Ni3In2Sb2 (nickel indium antimonide) (Cm) was studied in PBE, where its volume of the conventional unit cell equals 257.9 Å³ and its number of atoms in the cell equals 14.
Within SOGGA11, MgZnSSe (P2/m) is found to have a volume of the conventional unit cell of 145.2 Å³ and a number of atoms in the cell of 8.
Within MS-B86bl, Ca2LiPt4Ge3 (P-4m2) is found to have a volume of the conventional unit cell (Z = 1) of 184.1 Å³ and a volume per atom of 18.41 Å³.
Within PBE, BaZrGa6 (P4/mmm) is found to have a volume of the conventional unit cell of 172.6 Å³ and a number of formula units Z of 1.
Within MACE-MPA-0 (machine-learned potential), HfTiN (hafnium titanium nitride) (Cmmm) is found to have a volume of the conventional unit cell of 167.5 Å³, a number of atoms in the cell of 12 and a volume per atom of 13.96 Å³.
Within MACE-MPA-0 (machine-learned potential), intermetallic CrCd3 (Pm-3m) (remark: not the ground state) is found to have a volume of the conventional unit cell (Z = 1) of 81.58 Å³.
Within r2SCAN, CaY2O2 (calcium yttrium oxide) (I4/mmm) is found to have a volume of the conventional unit cell (10 atoms) of 263.2 Å³.
intermetallic Zr5Ir (Cmmm) was studied in HSE06, where its volume of the conventional unit cell equals 246.8 Å³ and its number of atoms in the cell equals 12.